[GGA-PBE] KHgAs in P63/mmc, hexagonal: ρ = 5.54 g/cc, energy above the lowest-energy combination of other phases = -22 meV per atom, cohesive energy of the solid = 1.71 eV atom⁻¹, D(E_F) = 0.05 per eV per atom
[r²SCAN] copper manganese arsenide (MnCuAs) in Pnma, orthorhombic: ρ = 7.06 g/cc, cohesive energy of the solid = 3.58 eV atom⁻¹